Computed values

When Ac$_2$CdZrO$_6$ (P2$_1$/c) is calculated with r2SCAN, the electron occupation of the 4d subshell per cadmium atom is 9.9, the VBM-referenced center of mass of the occupied Cd 4d partial DOS is -6.34 eV, the electron occupation of the 6d subshell per actinium atom is 1.1, the VBM-referenced center of mass of the occupied Ac 6d partial DOS is -2.34 eV, the electron occupation of the 5f subshell per actinium atom is 0.4 and the VBM-referenced center of mass of the occupied Ac 5f partial DOS is -1.82 eV.
When K$_2$Ni(C$_4$O$_2$S$_2$)$_2$·2H$_2$O (P2$_1$/c) is calculated with r2SCAN+rVV10, the electron occupation of the 3p subshell per potassium atom is 6.0, the VBM-referenced center of mass of the occupied K 3p partial DOS is -12.76 eV, the electron occupation of the 3d subshell per nickel atom is 8.7, the VBM-referenced center of mass of the occupied Ni 3d partial DOS is -1.41 eV, the electron occupation of the 1s subshell per hydrogen atom is 0.4 and the VBM-referenced center of mass of the occupied H 1s partial DOS is -8.36 eV.
When Ni$_3$Au$_2$Sn$_2$ (R$\bar{3}$m) is calculated with r2SCAN, the electron occupation of the 5p subshell per tin atom is 3.0 and the tin 5p band centre (filled states only, Fermi level at zero) is -4.21 eV.
We ran r2SCAN on Ca2Cu3P4 (Ibam) and found that its electron occupation of the 3d subshell per copper atom is 9.7, its copper 3d band centre (filled states only, Fermi level at zero) is -3.79 eV, its electron occupation of the 3p subshell per phosphorus atom is 4.2 and its phosphorus 3p band centre (filled states only, Fermi level at zero) is -4.13 eV.
We ran r2SCAN on HfNb(PO$_4$)$_3$ (R3c) and found that its electron occupation of the 5d subshell per hafnium atom is 1.7, its VBM-referenced center of mass of the occupied Hf 5d partial DOS is -3.88 eV, its electron occupation of the 4d subshell per niobium atom is 2.5, its VBM-referenced center of mass of the occupied Nb 4d partial DOS is -4.50 eV, its electron occupation of the 3p subshell per phosphorus atom is 1.0 and its VBM-referenced center of mass of the occupied P 3p partial DOS is -5.12 eV.
We ran r2SCAN on La$_3$RhCu$_2$In$_3$ (P$\bar{6}$2m) and found that its electron occupation of the 3d subshell per copper atom is 9.7, its copper 3d band centre (filled states only, Fermi level at zero) is -3.16 eV, its electron occupation of the 5s subshell per indium atom is 1.1, its indium 5s band centre (filled states only, Fermi level at zero) is -5.62 eV, its electron occupation of the 5p subshell per indium atom is 2.1 and its indium 5p band centre (filled states only, Fermi level at zero) is -2.13 eV.
We ran r2SCAN on La$_2$RuPt$_3$Ge$_4$ (P$\bar{4}$m2) and found that its electron occupation of the 5d subshell per lanthanum atom is 2.1, its lanthanum 5d band centre (filled states only, Fermi level at zero) is -2.92 eV, its electron occupation of the 4f subshell per lanthanum atom is 0.2, its lanthanum 4f band centre (filled states only, Fermi level at zero) is -2.18 eV, its electron occupation of the 4d subshell per ruthenium atom is 7.4 and its ruthenium 4d band centre (filled states only, Fermi level at zero) is -2.33 eV.
When ScSb$_2$S$_4$Br (C2/m) is calculated with r2SCAN+rVV10, the electron occupation of the 4p subshell per bromine atom is 5.5 and the VBM-referenced center of mass of the occupied Br 4p partial DOS is -2.75 eV.
When Sr$_2$Sb$_2$Te (I4/mmm) is calculated with r2SCAN+rVV10, the electron occupation of the 5s subshell per antimony atom is 1.8, the antimony 5s band centre (filled states only, Fermi level at zero) is -9.09 eV, the electron occupation of the 5p subshell per antimony atom is 3.8, the antimony 5p band centre (filled states only, Fermi level at zero) is -2.54 eV, the electron occupation of the 5s subshell per tellurium atom is 1.9 and the tellurium 5s band centre (filled states only, Fermi level at zero) is -11.12 eV.
When HoPdGa$_2$ (Cmcm) is calculated with r2SCAN, the electron occupation of the 5d subshell per holmium atom is 2.1, the holmium 5d band centre (filled states only, Fermi level at zero) is -2.60 eV, the electron occupation of the 4d subshell per palladium atom is 9.2, the palladium 4d band centre (filled states only, Fermi level at zero) is -3.56 eV, the electron occupation of the 4s subshell per gallium atom is 1.1 and the gallium 4s band centre (filled states only, Fermi level at zero) is -6.74 eV.
When Rb$_2$PuBr$_6$ (Fm$\bar{3}$m) is calculated with r2SCAN+U, the electron occupation of the 4p subshell per rubidium atom is 6.0, the VBM-referenced center of mass of the occupied Rb 4p partial DOS is -9.61 eV, the electron occupation of the 6d subshell per plutonium atom is 2.4, the electron occupation of the 5f subshell per plutonium atom is 4.9, the VBM-referenced center of mass of the occupied Pu 5f partial DOS is -1.65 eV and the electron occupation of the 4p subshell per bromine atom is 5.4.
We ran r2SCAN on LaNbGa (P4/nmm) and found that its electron occupation of the 4s subshell per gallium atom is 1.1, its gallium 4s band centre (filled states only, Fermi level at zero) is -6.11 eV, its electron occupation of the 4p subshell per gallium atom is 2.2 and its gallium 4p band centre (filled states only, Fermi level at zero) is -1.53 eV.
We ran r2SCAN on YZnIn (P$\bar{6}$m2) and found that its electron occupation of the 4d subshell per yttrium atom is 2.3, its yttrium 4d band centre (filled states only, Fermi level at zero) is -1.93 eV, its electron occupation of the 3d subshell per zinc atom is 9.9, its zinc 3d band centre (filled states only, Fermi level at zero) is -7.46 eV, its electron occupation of the 5s subshell per indium atom is 1.2 and its indium 5s band centre (filled states only, Fermi level at zero) is -6.16 eV.
When NaNb$_{10}$O$_{18}$ (P2$_1$/c) is calculated with r2SCAN, the electron occupation of the 4d subshell per niobium atom is 3.0, the VBM-referenced center of mass of the occupied Nb 4d partial DOS is -4.03 eV, the electron occupation of the 2p subshell per oxygen atom is 4.9 and the VBM-referenced center of mass of the occupied O 2p partial DOS is -5.10 eV.
We ran r2SCAN on HfZrBiAs (P63mc) and found that its electron occupation of the 6p subshell per bismuth atom is 3.6, its bismuth 6p band centre (filled states only, Fermi level at zero) is -2.93 eV, its electron occupation of the 4s subshell per arsenic atom is 1.5, its arsenic 4s band centre (filled states only, Fermi level at zero) is -12.12 eV, its electron occupation of the 4p subshell per arsenic atom is 3.7 and its arsenic 4p band centre (filled states only, Fermi level at zero) is -4.25 eV.
When C$_{12}$H$_{16}$BN$_6$NaS$_3$ (P$\bar{1}$) is calculated with r2SCAN+rVV10, the electron occupation of the 1s subshell per hydrogen atom is 0.7, the VBM-referenced center of mass of the occupied H 1s partial DOS is -6.65 eV, the electron occupation of the 3p subshell per sulfur atom is 4.5 and the VBM-referenced center of mass of the occupied S 3p partial DOS is -1.84 eV.
We ran r2SCAN+rVV10 on Rb$_2$Sc$_2$HfTe$_6$ (C2/m) and found that its electron occupation of the 4p subshell per rubidium atom is 6.0, its VBM-referenced center of mass of the occupied Rb 4p partial DOS is -11.87 eV, its electron occupation of the 3d subshell per scandium atom is 1.7, its electron occupation of the 5d subshell per hafnium atom is 2.7, its electron occupation of the 5s subshell per tellurium atom is 1.8 and its VBM-referenced center of mass of the occupied Te 5s partial DOS is -10.76 eV.
When AgFe$_2$Br$_6$Cl$_2$ (P$\bar{1}$) is calculated with r2SCAN+U+rVV10, the electron occupation of the 4d subshell per silver atom is 9.6, the VBM-referenced center of mass of the occupied Ag 4d partial DOS is -3.29 eV, the electron occupation of the 3d subshell per iron atom is 5.9, the VBM-referenced center of mass of the occupied Fe 3d partial DOS is -5.54 eV, the electron occupation of the 4p subshell per bromine atom is 5.4 and the VBM-referenced center of mass of the occupied Br 4p partial DOS is -1.81 eV.
We ran r2SCAN on K$_6$U$_2$Mo$_4$O$_{21}$ (P$\bar{1}$) and found that its electron occupation of the 3p subshell per potassium atom is 6.0, its VBM-referenced center of mass of the occupied K 3p partial DOS is -11.22 eV, its electron occupation of the 6d subshell per uranium atom is 1.7, its VBM-referenced center of mass of the occupied U 6d partial DOS is -3.25 eV, its electron occupation of the 5f subshell per uranium atom is 2.5 and its VBM-referenced center of mass of the occupied U 5f partial DOS is -1.72 eV.
When SrMnIrSi$_2$ (I$\bar{4}$m2) is calculated with r2SCAN, the electron occupation of the 3d subshell per manganese atom is 5.8, the manganese 3d band centre (filled states only, Fermi level at zero) is -2.88 eV, the electron occupation of the 5d subshell per iridium atom is 8.2, the iridium 5d band centre (filled states only, Fermi level at zero) is -3.46 eV, the electron occupation of the 3p subshell per silicon atom is 3.2 and the silicon 3p band centre (filled states only, Fermi level at zero) is -3.46 eV.
We ran r2SCAN on YNiBi2 (P4/nmm) and found that its electron occupation of the 4d subshell per yttrium atom is 2.1, its yttrium 4d band centre (filled states only, Fermi level at zero) is -2.47 eV, its electron occupation of the 3d subshell per nickel atom is 9.0, its nickel 3d band centre (filled states only, Fermi level at zero) is -1.63 eV, its electron occupation of the 6s subshell per bismuth atom is 1.7 and its bismuth 6s band centre (filled states only, Fermi level at zero) is -11.26 eV.
When WNi$_2$Rh (Pmmn) is calculated with r2SCAN, the electron occupation of the 5d subshell per tungsten atom is 4.9, the tungsten 5d band centre (filled states only, Fermi level at zero) is -3.56 eV, the electron occupation of the 3d subshell per nickel atom is 8.8, the nickel 3d band centre (filled states only, Fermi level at zero) is -2.27 eV, the electron occupation of the 4d subshell per rhodium atom is 8.3 and the rhodium 4d band centre (filled states only, Fermi level at zero) is -3.65 eV.
We ran r2SCAN+rVV10 on C15H17CuN5O (P21) and found that its electron occupation of the 3d subshell per copper atom is 9.3, its VBM-referenced center of mass of the occupied Cu 3d partial DOS is -2.51 eV, its electron occupation of the 2p subshell per carbon atom is 2.8, its VBM-referenced center of mass of the occupied C 2p partial DOS is -5.90 eV, its electron occupation of the 2p subshell per oxygen atom is 4.7 and its VBM-referenced center of mass of the occupied O 2p partial DOS is -4.43 eV.
We ran r2SCAN+rVV10 on C10H16N4Se3 (P21) and found that its electron occupation of the 2p subshell per carbon atom is 2.7, its VBM-referenced center of mass of the occupied C 2p partial DOS is -5.73 eV, its electron occupation of the 1s subshell per hydrogen atom is 0.7, its VBM-referenced center of mass of the occupied H 1s partial DOS is -5.60 eV, its electron occupation of the 2p subshell per nitrogen atom is 3.1 and its VBM-referenced center of mass of the occupied N 2p partial DOS is -5.62 eV.
We ran r2SCAN on Ra$_2$LaPaO$_6$ (C2/m) and found that its electron occupation of the 5f subshell per protactinium atom is 1.5, its VBM-referenced center of mass of the occupied Pa 5f partial DOS is -1.42 eV, its electron occupation of the 2p subshell per oxygen atom is 4.9 and its VBM-referenced center of mass of the occupied O 2p partial DOS is -1.58 eV.
When Pd4Ga3 (R-3) is calculated with r2SCAN, the electron occupation of the 4d subshell per palladium atom is 9.3, the palladium 4d band centre (filled states only, Fermi level at zero) is -3.44 eV, the electron occupation of the 4s subshell per gallium atom is 1.1, the gallium 4s band centre (filled states only, Fermi level at zero) is -6.89 eV, the electron occupation of the 4p subshell per gallium atom is 2.0 and the gallium 4p band centre (filled states only, Fermi level at zero) is -4.01 eV.
We ran r2SCAN+rVV10 on WMoSe$_2$S$_2$ (P3m1) and found that its electron occupation of the 3p subshell per sulfur atom is 4.3 and its VBM-referenced center of mass of the occupied S 3p partial DOS is -4.22 eV.
When MnCuGaAl (Pmmm) is calculated with r2SCAN, the electron occupation of the 4p subshell per gallium atom is 2.6, the gallium 4p band centre (filled states only, Fermi level at zero) is -4.10 eV, the electron occupation of the 3p subshell per aluminum atom is 2.4 and the aluminum 3p band centre (filled states only, Fermi level at zero) is -4.30 eV.
We ran r2SCAN+rVV10 on Cs$_6$InAs$_3$ (P2$_1$/m) and found that its electron occupation of the 5p subshell per cesium atom is 5.9, its VBM-referenced center of mass of the occupied Cs 5p partial DOS is -9.74 eV, its electron occupation of the 5s subshell per indium atom is 1.1, its VBM-referenced center of mass of the occupied In 5s partial DOS is -5.24 eV, its electron occupation of the 5p subshell per indium atom is 1.9 and its electron occupation of the 4s subshell per arsenic atom is 1.7.
When Ca$_2$Ag$_3$GaAl$_4$ (P$\bar{4}$m2) is calculated with r2SCAN, the electron occupation of the 3p subshell per aluminum atom is 2.6 and the aluminum 3p band centre (filled states only, Fermi level at zero) is -2.70 eV.
We ran r2SCAN+U on Tl2V5O13 (I4mm) and found that its electron occupation of the 2p subshell per oxygen atom is 4.7 and its VBM-referenced center of mass of the occupied O 2p partial DOS is -3.83 eV.
When YTi2In4 (I4/mmm) is calculated with r2SCAN, the electron occupation of the 5p subshell per indium atom is 2.3 and the indium 5p band centre (filled states only, Fermi level at zero) is -2.91 eV.